With r²SCAN+rVV10, we obtain for La12Mn3Al4Se28 (P1, no. 1) a 300 K effective density of valence-band states NV of 1e+20 cm⁻³, an energy separation to the next valence band of the same spin of 0.01 eV and an energy separation between the spin-up and spin-down valence-band maxima of 0.03 eV.

With r2SCAN, we obtain for Na2Np2HfS6 (C2/m) a 300 K effective density of valence-band states NV of 5.1e+19 cm⁻³, an energy separation to the next valence band of the same spin of 0.00 eV and an energy separation between the spin-up and spin-down valence-band maxima of 2.02 eV.

With r²SCAN+U, we obtain for CoReF6 (R-3, no. 148) a 300 K effective density of valence-band states NV of 1.9e+21 cm⁻³, an energy separation to the next valence band of the same spin of 0.00 eV and an energy separation between the spin-up and spin-down valence-band maxima of 2.25 eV.

With r²SCAN+U, we obtain for Ni2ScTaO6 (R3, no. 146) a 300 K effective density of valence-band states NV of 7.9e+20 cm⁻³, an energy separation to the next valence band of the same spin of 0.00 eV and an energy separation between the spin-up and spin-down valence-band maxima of 0.10 eV.

With r2SCAN, we obtain for PaMo2O8 (Cm, no. 8) a 300 K effective density of valence-band states NV of 8.3e+20 cm⁻³, an energy separation to the next valence band of the same spin of 2.86 eV and an energy separation between the spin-up and spin-down valence-band maxima of 2.88 eV.

Calculations on MnF5 (Pnma, no. 62) with r²SCAN+U+rVV10 yield a 300 K effective density of valence-band states NV of 1.7e+20 cm⁻³, an energy separation to the next valence band of the same spin of 0.00 eV and an energy separation between the spin-up and spin-down valence-band maxima of 0.42 eV.

With r2SCAN, we obtain for Er2CuGe4O12 (P-1, no. 2) a 300 K effective density of valence-band states NV of 2e+20 cm⁻³, an energy separation to the next valence band of the same spin of 0.45 eV and an energy separation between the spin-up and spin-down valence-band maxima of 0.20 eV.

Calculations on Fe(H2PO2)3 (R-3, no. 148) with r²SCAN+rVV10 yield a 300 K effective density of valence-band states NV of 5.4e+20 cm⁻³, an energy separation to the next valence band of the same spin of 0.00 eV and an energy separation between the spin-up and spin-down valence-band maxima of 0.03 eV.

With r²SCAN+U, we obtain for MgNi2O4 (I41/a, no. 88) a 300 K effective density of valence-band states NV of 2.9e+19 cm⁻³, an energy separation to the next valence band of the same spin of 0.12 eV and an energy separation between the spin-up and spin-down valence-band maxima of 1.15 eV.

With r²SCAN+U, we obtain for InAlVF6 (P312) a 300 K effective density of valence-band states NV of 1.4e+21 cm⁻³, an energy separation to the next valence band of the same spin of 0.00 eV and an energy separation between the spin-up and spin-down valence-band maxima of 2.02 eV.

Calculations on Na3Mg2NpO6 (C2/m, no. 12) with r2SCAN yield a 300 K effective density of valence-band states NV of 1.1e+21 cm⁻³, an energy separation to the next valence band of the same spin of 0.52 eV and an energy separation between the spin-up and spin-down valence-band maxima of 1.94 eV.

With r2SCAN, we obtain for KPuGeO5 (C2/c) a 300 K effective density of valence-band states NV of 1.3e+20 cm⁻³, an energy separation to the next valence band of the same spin of 0.29 eV and an energy separation between the spin-up and spin-down valence-band maxima of 1.05 eV.

Calculations on EuYSi2O7 (C2, no. 5) with r2SCAN yield a 300 K effective density of valence-band states NV of 2.9e+20 cm⁻³, an energy separation to the next valence band of the same spin of 0.07 eV and an energy separation between the spin-up and spin-down valence-band maxima of 0.38 eV.

With r²SCAN+U, we obtain for Ba4NiTa10O30 (C2) a 300 K effective density of valence-band states NV of 5e+19 cm⁻³, an energy separation to the next valence band of the same spin of 0.09 eV and an energy separation between the spin-up and spin-down valence-band maxima of 0.14 eV.

With r²SCAN+U, we obtain for FrK2CrO4 (I-42m) a 300 K effective density of valence-band states NV of 3.7e+20 cm⁻³, an energy separation to the next valence band of the same spin of 2.38 eV and an energy separation between the spin-up and spin-down valence-band maxima of 2.36 eV.

Calculations on Na2CrF4 (P21/c, no. 14) with r²SCAN+U yield a 300 K effective density of valence-band states NV of 6.9e+20 cm⁻³ and an energy separation to the next valence band of the same spin of 0.00 eV.

With r²SCAN+U+rVV10, we obtain for RbLiFeBr4 (I-4, no. 82) a 300 K effective density of valence-band states NV of 5.3e+20 cm⁻³, an energy separation to the next valence band of the same spin of 0.96 eV and an energy separation between the spin-up and spin-down valence-band maxima of 0.28 eV.

Calculations on KGaUBr6 (P-31c, no. 163) with r²SCAN+U yield a 300 K effective density of valence-band states NV of 2.7e+20 cm⁻³, an energy separation to the next valence band of the same spin of 0.00 eV and an energy separation between the spin-up and spin-down valence-band maxima of 0.25 eV.